Simulation summary

compound & symmetry & method & result \\
\hline
Cu4Fe2O5 (copper iron oxide) & Pc & r²SCAN+U, by a search for non-collinear orders & net magnetic moment (non-collinear calculation) 0.00 μB per formula unit \\
intermetallic ZrCoPdZn & F-43m & r²SCAN + SOC & magnetocrystalline anisotropy K -0.52 MJ/m³; magnetocrystalline energy -0.20 meV per magnetic atom \\